Within AM05, D019 Co₃Mo in P6₃/mmc is found to have a cell volume (Z = 2) of 87.69 Å³.

Within r2SCAN meta-GGA, Sr2Ag2Sn3 in Cmcm is found to have a cell volume (28 atoms) of 773.9 Å³.

TlBa₂UO₆ in Fm3̄m was studied in r2SCAN+U, where its conventional cell volume (Z = 4) equals 662.8 Å³.

Within r2SCAN+rVV10, K₃Na₃MgBr₈ in R3̄m is found to have a unit cell volume (hexagonal axes, 45 atoms) of 1395 Å³.

LiNd₂HO₃ in Immm was studied in r2SCAN meta-GGA, where its unit cell volume equals 163.0 Å³ and its number of formula units Z equals 2.

Al₂O₂ClF in P2₁/m was studied in r2SCAN+rVV10, where its unit cell volume (12 atoms) equals 154.3 Å³ and its volume per atom equals 12.86 Å³.

CaPd2AgZn2 in P-3m1 was studied in DFT (PBEsol), where its volume of the unit cell equals 106.0 Å³ and its number of atoms in the cell equals 6.

W₃Tc in Pm3̄n was studied in DFT (PBE), where its volume of the conventional unit cell (Z = 2) equals 127.1 Å³.